{"compound": "AlAg6", "space_group": "C2/m", "method": "r2SCAN", "shear modulus [GPa]": 29, "Young's modulus [GPa]": 79}
{"compound": "BiSnCa2N", "space_group": "P4/mmm", "method": "r2SCAN", "shear modulus [GPa]": 33.8, "Young's modulus [GPa]": 85.7, "Poisson ratio": 0.27, "density [g/cm³]": 6.08, "hydrostatic bulk modulus [GPa]": 61.8, "universal anisotropy index": 0.06}
{"compound": "Pb2O(SO4)", "space_group": "C2/m", "method": "r2SCAN", "shear modulus [GPa]": 15, "Young's modulus [GPa]": 40}
{"compound": "Mg2NdSi2", "space_group": "P4/mmm", "method": "r2SCAN", "shear modulus [GPa]": 54, "Young's modulus [GPa]": 129}
{"compound": "RhPt3Al4", "space_group": "R3", "method": "r2SCAN", "shear modulus [GPa]": 71.1, "Young's modulus [GPa]": 191, "Poisson ratio": 0.34, "density [g/cm³]": 11.5, "hydrostatic bulk modulus [GPa]": 201, "universal anisotropy index": 0.01}
{"compound": "InZr6Hf", "space_group": "P4/mmm", "method": "r2SCAN", "shear modulus [GPa]": 42.1, "Young's modulus [GPa]": 110, "Poisson ratio": 0.31, "density [g/cm³]": 7.64, "hydrostatic bulk modulus [GPa]": 96.0, "universal anisotropy index": 1.5}
{"compound": "Zn2AuBaGe", "space_group": "I4mm", "method": "r2SCAN", "shear modulus [GPa]": 30.7, "Young's modulus [GPa]": 79.4, "Poisson ratio": 0.29, "density [g/cm³]": 8.10, "hydrostatic bulk modulus [GPa]": 64.1, "universal anisotropy index": 0.62}
{"compound": "Ba2CaB6O12", "space_group": "R-3", "method": "r2SCAN", "shear modulus [GPa]": 26, "Young's modulus [GPa]": 68}
{"compound": "V2PtC", "space_group": "P63/mmc", "method": "r2SCAN", "shear modulus [GPa]": 128, "Young's modulus [GPa]": 330}
{"compound": "B14Se5", "space_group": "Cm", "method": "r²SCAN+rVV10", "shear modulus [GPa]": 64, "Young's modulus [GPa]": 155}
{"compound": "Sn4Ca12NaSbTe18", "space_group": "P4mm", "method": "r2SCAN", "shear modulus [GPa]": 24, "Young's modulus [GPa]": 60}
{"compound": "Ir2BaGeAs", "space_group": "I4mm", "method": "r2SCAN", "shear modulus [GPa]": 47.2, "Young's modulus [GPa]": 120, "Poisson ratio": 0.27, "density [g/cm³]": 10.2, "hydrostatic bulk modulus [GPa]": 82.9, "universal anisotropy index": 1.1}
{"compound": "WC-type chromium monocarbide", "method": "r2SCAN", "shear modulus [GPa]": 256, "Young's modulus [GPa]": 622}
{"compound": "β-tellurium dioxide", "space_group": "Pbca", "method": "r²SCAN+rVV10", "shear modulus [GPa]": 21.3, "Young's modulus [GPa]": 53.2, "Poisson ratio": 0.25, "density [g/cm³]": 5.78, "hydrostatic bulk modulus [GPa]": 28.5, "universal anisotropy index": 3.0, "expt.": "density 5.9 g/cm³ (tellurite, specific gravity of mineral), bulk modulus 51.3 GPa (orthorhombic); TeO2 (P41212): Young's modulus 45 GPa; TeO2 (amorphous): Poisson's ratio 0.233 (298 K, ultrasonic); TeO2 (tetragonal, P41212): shear modulus 20.42 GPa (293 K, Hill average from single-crystal constants, ultrasonic pulse)"}
{"compound": "SnMnSe3", "space_group": "P21/m", "method": "r²SCAN+rVV10", "shear modulus [GPa]": 17.9, "Young's modulus [GPa]": 46.2, "Poisson ratio": 0.29, "density [g/cm³]": 5.73, "hydrostatic bulk modulus [GPa]": 32.6, "universal anisotropy index": 3.2}
{"compound": "Pd2ZrBaSb2", "space_group": "P-3m1", "method": "r²SCAN+rVV10", "shear modulus [GPa]": 21.2, "Young's modulus [GPa]": 58.2, "Poisson ratio": 0.37, "density [g/cm³]": 7.72, "hydrostatic bulk modulus [GPa]": 72.9, "universal anisotropy index": 14}